Computed values

orthorhombic NaGdTi2O6 [#31] was studied in r²SCAN+U, where its lowest optical vibration at Γ equals 95 cm⁻¹.

Within r²SCAN+U, Cu4Mg2V6O21 [P1] is found to have a lowest optical vibration at Γ of 33 cm⁻¹.

Within r²SCAN+rVV10, NdAsSe [Pnma] is found to have a lowest optical vibration at Γ of 72 cm⁻¹ and a highest vibration at Γ, with the longitudinal shift of 253 cm⁻¹.